First-principles data

- Ruddlesden–Popper Gd2Ti2O5S2, 155Gd Mössbauer parameters: DFT (r2SCAN) gadolinium isomer shift δ_IS (rel. to source in SmPd3 matrix) 0.58 mm/s, Gd quadrupole interaction eQV_zz 2.45 mm/s, main component V_zz of the EFG tensor at Gd 5.57 ×10²¹ V/m², EFG asymmetry parameter η at the Gd site 0.00
- GdY2Rh2PdTl3 in No. 38, 155Gd Mössbauer parameters: DFT (r2SCAN) gadolinium isomer shift δ_IS (rel. to source in SmPd3 matrix) 0.31 mm/s, Gd quadrupole interaction eQV_zz 2.06 mm/s, main component V_zz of the EFG tensor at Gd 4.68 ×10²¹ V/m², EFG asymmetry parameter η at the Gd site 0.64